CdZn₂Te₃ in C222₁, #20, neutral zinc-site vacancy (V(Zn)) (site 2 of 2), 24-atom cell, from the pure elements; DFT-PBEsol; ΔE_f 2.3 eV
FeAl₆Ge₄S₁₂ in I4̄3m, #217; r²SCAN+rVV10; bulk modulus B_0 68 GPa
P3₁21 tellurium (101̄0) covered by I4₁/amd zirconium silicate (100); r²SCAN+rVV10; interface separation energy 0.38 J/m^2; smallest cross-interface atomic separation 3.08 Å; interface dipole potential step ΔV 0.80 eV
chalcopyrite-type LiPN₂; DFT (r2SCAN); phonon free energy at 50 K 107 meV per atom; phonon free energy at 100 K 107 meV per atom; phonon free energy at 200 K 104 meV per atom; phonon free energy at 298 K 96 meV per atom; phonon free energy at 600 K 45 meV per atom; phonon free energy at 1000 K -72 meV per atom
ordered Hf₀.₅Ti₀.₅O₂ in I4₁md, #109; DFT (r2SCAN); barrier height for polarisation switching, upper bound 199 meV per atom; polar well depth ΔE per atom (upper bound) 58.1 meV per atom; intrinsic coercive field E_c (upper bound) 71.5 MV/cm; energy of the nonpolar reference structure relative to the polar phase 58.1 meV per atom
Rh₂ZrSb in P6₃/mmc, #194; DFT (r2SCAN); small-sphere absorption in water over the 400–700 nm range 9.6 μm²/μm³; small-sphere absorption in water over the 700–1350 nm range 5.1 μm²/μm³
KTcBrCl6 in C2; r²SCAN+rVV10; hull distance 72 meV per atom; cohesive energy per atom 2.98 eV/atom; crystallographic density D_x 2.64 g/cc
Ra₃Si₆O₁₂N₂ in P3̄, #147; DFT (r2SCAN); hull distance 0.0 meV per atom; cohesive energy per atom 6.21 eV/atom; crystallographic density D_x 5.35 g/cc; heat of formation with spin-orbit effects included -2.899 eV/atom
Nb₂CSb MAX phase; DFT-PBEsol; lowest optical-branch frequency at the BZ center (negative for an imaginary mode) 85.17 cm⁻¹; basal-plane ρ_e-ph at 300 K 39.60 μΩ cm; c-axis ρ_e-ph at 300 K 23.39 μΩ cm; dimensionless electron–phonon coupling λ_el-ph 0.653; mean free path l_e of conduction electrons at 300 K 4.242 nm
Mg₂CrNb₂O₈ in C2/c, #15; r²SCAN+U; number of 3d electrons per chromium atom in filled states 4.3; occupied Cr 3d band center relative to the valence band maximum -2.39 eV; number of 4d electrons per niobium atom in filled states 2.6; occupied Nb 4d band center relative to the valence band maximum -6.56 eV; number of 2p electrons per oxygen atom in filled states 5.0; occupied O 2p band center relative to the valence band maximum -5.28 eV
CsRbWF6 in P-31c; r²SCAN+U; hull distance 52 meV per atom; crystallographic density D_x 4.14 g/cc
Cs₅P₂I in I4/mcm, #140; r²SCAN+rVV10; formation energy per atom -0.8 eV/atom
VMn4Al3 in P4/mmm; DFT (r2SCAN); logarithmic derivative of the magnetic moment with respect to volume 1.02; bulk modulus B 91.7 GPa
AlN in F-43m, Be on Al's site; r²SCAN with HSE06 band edges (remark: further charges may be stable); emission linewidth at 300 K for electron capture by the 0 charge state 0.69 eV
Fr₂NbSeBr₅(100) surface in I4mm, #107, 7.6 Å film; DFT-PBEsol; calculated electronic band gap 1.5 eV
Cu5Ge in Cmmm; DFT-PBEsol (remark: without LO-TO splitting); top zone-centre optical mode 237 cm⁻¹
ScAu₂Zn in P4/mmm, #123; LDA+SOC; density of states within about 0.2 eV of the Fermi energy 0.426 states/eV per atom
amorphous Zr67Si33 oxide; r²SCAN+rVV10 (remark: a learned potential made the glass; this method failed its lab check; its conductivities tend to be low); AF thermal conductivity at 600 K 1.00 W/mK
Sr₂LaPaS₆ in R3, #146; r²SCAN+rVV10; average net Bader charge per Sr atom 1.57 e; average net Bader charge per La atom 1.94 e; average net Bader charge per Pa atom 2.39 e; average net Bader charge per S atom -1.24 e
Ag₂FeGeS₄ in I4̄2m, #121; DFT (r2SCAN); Pugh ratio (K/G) 3.30; P-wave velocity V_P 4.47 km s⁻¹; sound velocity v_T (shear mode) 2.08 km s⁻¹; average speed of sound 2.34 km s⁻¹; Debye temperature 251 K; minimum lattice thermal conductivity κ_min 0.62 W/mK
BaCF(010) surface in C2/m, #12, 4.3 Å film; PBEsol+D3; surface electron affinity (EA) 0.8 eV
zircon-type ScAsO₄; hybrid DFT (HSE06); N_v*K* (electrons, HSE06) 1; HSE06 electron effective mass along the lightest direction 0.53 m_e; effective mass m* of electrons along the axis of largest mass from the HSE06 hybrid functional 0.59 m_e; smallest HSE06 direct gap between the first and second conduction bands near the band edge 1.06 eV; assured Fermi surface complexity factor for electrons from HSE06 1; assured conduction-band density of states effective mass at the HSE06 level 0.55 m_e
amorphous HfO₂, selenium incorporated on the oxygen site (Se(O)), mean over sites; hybrid DFT (HSE06) (remark: this method missed its lab check; a learned potential made the glass; only 1 of 6 sites gave a value); vertical level position in the gap measured from E_V, charge change 0 to -1 5.66 eV; vertical defect level below E_c, charge state 0 to -1 0.10 eV
Ru3Cu7 in Cm; hybrid DFT (HSE06); density of states within about 0.2 eV of the Fermi energy 0.556 states/eV per atom
Y₂Ru₂In in Immm, #71; DFT (r2SCAN); unscreened Drude plasma energy 3.76 eV; lowest principal unscreened plasma frequency 3.02 eV; lowest-energy plasmon 13.00 eV; solar absorptance α_s (opaque) 43 %; visible transmittance T_vis at a film thickness of 10 nm 24 %; width of the hyperbolic region 0.00 eV
Cu6AlSn in P-6m2; DFT (r2SCAN); N(E_F) 0.29 per eV per atom
rock-salt LaS; r²SCAN+rVV10; bulk modulus B_0 88 GPa [expt.: bulk modulus = 83 GPa (fcc)]
LuB₂C₂ in P4/mbm, #127; DFT-PBEsol; basal-plane ρ_e-ph at 300 K 15.65 μΩ cm; c-axis ρ_e-ph at 300 K 16.71 μΩ cm; dimensionless electron–phonon coupling λ_el-ph 0.455; mean free path l_e of conduction electrons at 300 K 10.79 nm
K2UTaO6 in Fm-3m; r²SCAN+U; Pugh ratio (K/G) 1.92; P-wave velocity V_P 6.52 km s⁻¹; sound velocity v_T (shear mode) 3.62 km s⁻¹; average speed of sound 4.03 km s⁻¹; Debye temperature 494 K; minimum lattice thermal conductivity κ_min 1.3 W/mK
Hf₂NbSb in P4/mmm, #123, tantalum incorporated on the niobium sublattice (Ta(Nb)), 25% Ta; hybrid DFT (HSE06); density of states within about 0.4 eV of the Fermi energy 0.494 states/eV per atom
Sr₂AgIn₂ in Amm2, #38; DFT (r2SCAN); unscreened Drude plasma energy 4.39 eV; lowest principal unscreened plasma frequency 2.75 eV; lowest-energy plasmon 10.07 eV; plasmonic figure of merit −ε′/ε″ at 633 nm 0.53; solar absorptance α_s (opaque) 37 %; visible transmittance T_vis at a film thickness of 10 nm 44 %
LaYBi₂ in R3̄m, #166; r²SCAN+rVV10; resistivity–mean free path product along the worst axis 111 ×10⁻¹⁶ Ω m²